Within GGA-PBEsol, L21 MnFe2Ga (remark: not the ground state) is found to have a total magnetic moment of 2.06 μB/formula unit.

Na2HfNbSi2O8(PO4) (Cc) was studied in r²SCAN, where its total spin moment per formula unit equals 0.00 μB.

Within r2SCAN+rVV10, Tl3HoS3 (P21/m) (remark: 4f moments left out) is found to have a total magnetic moment of 0.00 μB/formula unit.

MnFe3O5 (Cmcm) was studied in r2SCAN+U, where its magnetic moment equals 1.00 μB/formula unit.

Within r²SCAN, C15 CaPt2 (Fd-3m) is found to have a total spin moment per formula unit of 0.00 μB.

Zr2NH2 (P-3m1) was studied in r²SCAN, where its total magnetic moment equals 0.00 μB per formula unit.

HfCo2Au (P4/mmm) was studied in rSCAN, where its magnetic moment per formula unit equals 0.92 μB.

Within r2SCAN+rVV10, BaIn2Te4 (I422) is found to have a net magnetic moment of 0.00 μB/formula unit.

Li2Ti4O9 (P-3c1) was studied in r²SCAN, where its magnetic moment equals 0.00 μB per formula unit.

Within r²SCAN, CoAs (P63mc) (remark: another spin order may be lower) is found to have a total magnetic moment of 0.93 μB per formula unit.

Fe2Co3Ni4 (C2/m) was studied in GGA-PBEsol, where its magnetic moment per formula unit equals 12.55 μB.

Within r2SCAN+rVV10, Sc2RhBr2 (P-3m1) is found to have a total spin moment per formula unit of 0.53 μB.

Mg3Tm (Pm-3m) was studied in r²SCAN (remark: other calculations of this phase find no net moment), where its magnetic moment equals 1.6 μB/formula unit.

Within r²SCAN, AgBaYTe3 (Cmcm) is found to have a total magnetic moment per formula unit of 0.00 μB.

YAlO3 perovskite was studied in r²SCAN, where its total spin moment equals 0.00 μB per formula unit.

Within r²SCAN, Tm4S3 (Cmmm) (remark: 4f moments left out) is found to have a net magnetic moment of 0.00 μB/formula unit.